Computed values

compound	symmetry	system	theory	result
Y₂RhPt₃Si₄	P4̄m2	-	r²SCAN	ħω_p (intraband, unscreened) 4.39 eV; minimum unscreened plasma energy over polarizations 3.70 eV; lowest plasmon energy 18.86 eV; plasmonic quality factor −ε_1/ε_2 at 633 nm 0.04; solar energy absorption of an opaque layer 47 %; luminous transmittance of a 10 nm thick film 34 %
Ge₂SiO₆	Ibam	-	HSE06	calculated minimum direct band gap 5.95 eV; calculated band gap including spin-orbit coupling 5.90 eV
KNa₂P₃O₉	P1̄	-	r²SCAN	shear modulus μ 17.3 GPa; Young's modulus (Y) 44.3 GPa; Poisson's ratio σ 0.28; density ρ 2.69 g/cc; inverse volume compressibility 33.0 GPa; elastic anisotropy index Aᵁ 0.98
MgGa₂Te₂Se₂	C2	-	r2SCAN+rVV10	calculated minimum direct band gap 2.01 eV
(112̄2)-oriented RuB surface	P6₃/mmc	-	r²SCAN	vacuum work function 4.99 eV
orthorhombic SiP	-	point defect V_P, 4a (0, 0.11, 0.35)	r2SCAN+rVV10 with HSE06 band edges	(1+/0) donor level above the valence band 0.22 eV; donor ionization energy (1+/0) 1.65 eV; acceptor ionization energy (0/1-) 0.73 eV; (0/1-) acceptor level below the conduction band 1.14 eV
ScPd8Te2	Immm	-	r²SCAN	nearest-neighbour bond length d(Pd–Te) 2.67 Å; nearest-neighbour bond length d(Sc–Pd) 2.76 Å
Mn₃FeSn₂(PO₄)₆	P1	-	HSE06	magnitude of the largest Mn magnetic moment within atomic spheres 4.12 Bohr magnetons; magnitude of the largest Fe magnetic moment within atomic spheres 4.00 Bohr magnetons